Computed values

Formula  Space group  Method  Remark  Result
trigonal O₂Sc₂Se₁₁Ta₄  P3̄m1, no. 164  r2SCAN+rVV10  -  volume of the unit cell (Z = 1) 378.7 Å³
rhombohedral C₂CdO₆Zn  R3̄, no. 148  RPBE  -  unit cell volume (hexagonal axes) 338.6 Å³; number of atoms in the cell 30
B2PSb  I-42d  DFT-PBEsol  -  unit-cell volume 229.5 Å³; number of atoms in the cell 16
monoclinic CGe₆Sn  Pm, no. 6  GFN1-xTB (tight binding)  -  cell volume V 176.5 Å³; number of atoms in the cell 8; volume per atom 22.06 Å³
ScMnFe  Imma  DFT-r2SCAN  -  unit cell volume 186.5 Å³; number of formula units Z 4; volume per atom 15.54 Å³
tetragonal O₆TaTiV  P4₂nm, no. 102  r2SCAN+U  -  unit cell volume (Z = 2) 195.7 Å³
orthorhombic cesium triborate (CsB₃O₅)  P2₁2₁2₁, no. 19  DFT-r2SCAN  -  cell volume V (36 atoms) 492.5 Å³
orthorhombic Si₄Ta₂TiV  Pmm2, no. 25  HISS  doubtful: it relaxed to a cell whose proportions differ from the given one's by over 8%  cell volume 116.6 Å³; number of atoms in the cell 8